DFT results

[DFT (r2SCAN)] MgCuP (space group Pnma), (001) surface, ending in Mg over P: surface energy = 1.09 J/m2
[DFT (r2SCAN)] AgCaGa (space group C2/m): bulk modulus = 56 GPa
[GFN1-xTB (tight binding)] lonsdaleite silicon, (10-10) plane strained biaxially by +1.5%: energy relative to the unstrained cell = 5.151 meV/atom, mean in-plane stress, positive in tension = 2.429 GPa
[AFQMC on cohesion (with the RPA's size correction)] 4H-SiC (space group P63mc): cohesive energy by AFQMC = 6.47 eV per atom, share of the cohesive energy that comes from correlation = 31 %; vs experimental value: SiC (zincblende, F-43m): cohesive energy = 6.15 eV per atom
[DFT (r2SCAN)] Ba3NaO6Sb (space group R-3c), 600 K: frequency below which heat is carried in 100 nm grains (50%) = 55 cm-1, frequency below which heat is carried in 100 nm grains (90%) = 204 cm-1
[DFT (r2SCAN)] AgTa/a-ZrO2 gate stack (remark: a learned potential made the glass): work function of the parted electrode = 3.94 eV, unrelaxed work of separation = 1.10 J/m²
[r²SCAN+rVV10] C12H12CoN4O4 (space group C2/c): elastic constant (C11) = 22.7 GPa, elastic constant (C12) = 8.5 GPa, elastic constant (C13) = 13.0 GPa, elastic constant (C22) = 63.3 GPa, elastic constant (C23) = 9.3 GPa, elastic constant (C33) = 18.9 GPa
[DFT (r2SCAN)] AgY2Zn3 (space group Fmmm): interband ε2 (3 eV) = 5.1, interband ε2 (5 eV) = 7.2
[r²SCAN+rVV10] KORbSSeSi (space group P-1): formation energy = -1.73 eV/atom
[DFT (r2SCAN)] CS5Zr5 (space group C2/m): elastic constant (C11) = 200 GPa, elastic constant (C12) = 34.7 GPa, elastic constant (C13) = 59.4 GPa, elastic constant (C22) = 301 GPa, elastic constant (C23) = 35.4 GPa, elastic constant (C33) = 204 GPa
[DFT (r2SCAN)] Ca3Ni7B2 (space group R-3m): mean on site force constant (Ca) = 94 N/m, mean on site force constant (Ni) = 143 N/m, mean on site force constant (B) = 182 N/m
[DFT (r2SCAN)] HfZr3C2Te2 (space group P3m1) (remark: metallic, and in good metals electrons carry most of the heat): bulk over shear modulus = 1.47, longitudinal sound speed = 5.72 km/s, transverse sound speed = 3.42 km/s, mean sound speed = 3.78 km/s, Debye temperature = 429 K, minimum lattice thermal conductivity = 1.0 W/(m K)
[r²SCAN+U] VO (space group Pmmn): mean Bader basin volume (V) = 9.3 Å³, mean Bader basin volume (O) = 10.7 Å³
[hybrid DFT (HSE06)] chalcopyrite AGS (space group I-42d), N replacing S (NS): emission width at 300 K (electron capture at charge 0) = 0.32 eV
[HSE06 + spin-orbit coupling] Mg3O14P2Pb3Te (space group P321), electron transport: highest power factor over relaxation time (300 K) = 3.1 ×10¹⁰ W/(m K² s), highest power factor over relaxation time (600 K) = 8.3 ×10¹⁰ W/(m K² s), highest power factor over relaxation time (900 K) = 14 ×10¹⁰ W/(m K² s)
[r²SCAN with HSE06 band edges] HgMgS4Zn2 (space group I-42m), Pm replacing Hg (PmHg), in the growth regime where the defect forms most readily (remark: further charges may be stable): formation energy with Fermi level at valence band top (charge +1) = -0.01 eV, formation energy with Fermi level at valence band top (charge -1) = 5.23 eV
[hybrid DFT (HSE06)] CmV(PO4)2 (space group C2): sizes of the largest moments within atomic spheres (Cm) = 6.52 μB, sizes of the largest moments within atomic spheres (V) = 1.51 μB
[DFT (r2SCAN)] Ag5F12Mg3 (space group P-62m): bulk modulus = 78 GPa
[DFT (r2SCAN)] Al5CoPd4 (space group P4/mmm): magnetisation = 0.077 T, spin polarisation at Fermi level = 3 %
[PBEsol+DMFT] Co2CrS4 (space group P-42m): largest lasting moment of a d shell in the paramagnet = 0.785 μB, largest instantaneous moment of a d shell = 1.960 μB, mass enhancement of the quasiparticles = 1.948
[HSE06 + spin-orbit coupling] Al0.125Ga0.875As0.8125Sb0.1875/Cd0.0625Mg0.9375S0.6875Se0.3125, coherently strained to (110)-oriented Ge: hole barrier from the first layer into the second = 2.422 eV, calculated first layer's gap = 1.212 eV, calculated second layer's gap = 3.805 eV
[DFT (r2SCAN)] Be4FeTi (space group P-6m2): shear modulus = 101 GPa, Young's modulus = 239 GPa
[DFT (r2SCAN)] LuRu3O9 (space group P21/m): electrons per atom (filled shells, O 2p) = 4.8, band centre from the valence band top (filled shells, O 2p) = -3.92 eV
[hybrid DFT (HSE06)] CaCu4Cd (space group F-43m), on the lattice of CaCu4In: lowest optical phonon at the zone centre (negative if imaginary) = 90.98 cm⁻¹